First-principles data

| Formula | Symmetry | System | Method | Result |
|---|---|---|---|---|
| tetragonal PaK₂SbO₆ | P4/mmm, #123 | 121Sb Mössbauer spectrum | r2SCAN meta-GGA | Sb isomer shift relative to InSb 7.73 mm/s; Sb quadrupole coupling constant -5.69 mm/s; electric field gradient Vzz at Sb 13.0 ×10²¹ V/m²; Sb quadrupolar asymmetry parameter ηQ 0.00 |
| triclinic MnSb₂H₄F₁₆ | P1̄, #2 | 121Sb Mössbauer spectrum | r2SCAN+rVV10 | Sb isomer shift relative to InSb 9.85 mm/s; Sb quadrupole coupling constant 4.38 mm/s; electric field gradient Vzz at Sb -9.98 ×10²¹ V/m²; Sb quadrupolar asymmetry parameter ηQ 0.64 |
| HoNiSb | F-43m | 121Sb Mössbauer spectrum | r2SCAN meta-GGA | Sb isomer shift relative to InSb 2.23 mm/s; Sb quadrupole coupling constant 0.00 mm/s |
| triclinic C₁₂H₁₄Cl₈N₂Sb₂ | P1̄, #2 | 121Sb Mössbauer spectrum | r2SCAN+rVV10 | Sb isomer shift relative to InSb -7.82 mm/s; Sb quadrupole coupling constant 6.24 mm/s; electric field gradient Vzz at Sb -14.2 ×10²¹ V/m²; Sb quadrupolar asymmetry parameter ηQ 0.16 |
| SrPt2GeSb | P21/m | 121Sb Mössbauer spectrum | r2SCAN meta-GGA | Sb isomer shift relative to InSb 1.31 mm/s; Sb quadrupole coupling constant -2.62 mm/s; electric field gradient Vzz at Sb 5.99 ×10²¹ V/m²; Sb quadrupolar asymmetry parameter ηQ 0.30 |
| tetragonal Pd₂BaSbP | I4/mmm, #139 | 121Sb Mössbauer spectrum | r2SCAN meta-GGA | Sb isomer shift relative to InSb 0.87 mm/s; Sb quadrupole coupling constant -7.13 mm/s; electric field gradient Vzz at Sb 16.3 ×10²¹ V/m²; Sb quadrupolar asymmetry parameter ηQ 0.00 |
| rhombohedral Cu₄SrSb₂ | R3̄m, #166 | 121Sb Mössbauer spectrum | r2SCAN meta-GGA | Sb isomer shift relative to InSb 1.62 mm/s |
| NaTl2SbBr6 | P21/c | 121Sb Mössbauer spectrum | r2SCAN+rVV10 | Sb isomer shift relative to InSb -9.83 mm/s; Sb quadrupole coupling constant 0.41 mm/s; electric field gradient Vzz at Sb -0.94 ×10²¹ V/m²; Sb quadrupolar asymmetry parameter ηQ 0.37 |
| monoclinic CaSbF₅ | Cc, #9 | 121Sb Mössbauer spectrum | r2SCAN meta-GGA | Sb isomer shift relative to InSb -6.99 mm/s; Sb quadrupole coupling constant 11.31 mm/s; electric field gradient Vzz at Sb -25.8 ×10²¹ V/m²; Sb quadrupolar asymmetry parameter ηQ 0.38 |
| orthorhombic PtZrSb | Pnma, #62 | 121Sb Mössbauer spectrum | r2SCAN meta-GGA | Sb isomer shift relative to InSb 2.27 mm/s; Sb quadrupole coupling constant -4.78 mm/s; electric field gradient Vzz at Sb 10.9 ×10²¹ V/m²; Sb quadrupolar asymmetry parameter ηQ 0.26 |
| rhombohedral Zr₂SbAs | R3m, #160 | 121Sb Mössbauer spectrum | r2SCAN meta-GGA | Sb isomer shift relative to InSb 1.34 mm/s; Sb quadrupole coupling constant 0.75 mm/s; electric field gradient Vzz at Sb -1.70 ×10²¹ V/m²; Sb quadrupolar asymmetry parameter ηQ 0.00 |
| cubic Rh₂Sb | Fm3̄m, #225 | 121Sb Mössbauer spectrum | r2SCAN meta-GGA | Sb isomer shift relative to InSb 2.89 mm/s; Sb quadrupole coupling constant 0.00 mm/s |
| BaPt2SnSb | P4/nmm | 121Sb Mössbauer spectrum | r2SCAN meta-GGA | Sb isomer shift relative to InSb 1.02 mm/s; Sb quadrupole coupling constant -1.32 mm/s; electric field gradient Vzz at Sb 3.00 ×10²¹ V/m²; Sb quadrupolar asymmetry parameter ηQ 0.00 |
| orthorhombic InBa₂SbTe₅ | Cmc2₁, #36 | 121Sb Mössbauer spectrum | r2SCAN+rVV10 | Sb isomer shift relative to InSb -6.51 mm/s; Sb quadrupole coupling constant 4.26 mm/s; electric field gradient Vzz at Sb -9.72 ×10²¹ V/m²; Sb quadrupolar asymmetry parameter ηQ 0.15 |
| hexagonal Bi₃Zr₁₀Sb₃ | P6̄2m, #189 | 121Sb Mössbauer spectrum | r2SCAN meta-GGA | Sb isomer shift relative to InSb 2.00 mm/s; Sb quadrupole coupling constant -4.03 mm/s; electric field gradient Vzz at Sb 9.19 ×10²¹ V/m²; Sb quadrupolar asymmetry parameter ηQ 0.66 |
| hexagonal Zn₄CsSbO₇ | P6₃mc, #186 | 121Sb Mössbauer spectrum | r2SCAN meta-GGA | Sb isomer shift relative to InSb 7.56 mm/s; Sb quadrupole coupling constant -0.25 mm/s; electric field gradient Vzz at Sb 0.58 ×10²¹ V/m²; Sb quadrupolar asymmetry parameter ηQ 0.00 |